DFT results

cubic tricopper nitride by PET-MAD-S 1.6 (machine-learned potential) => volume of the unit cell 53.74 Å³, number of formula units Z 1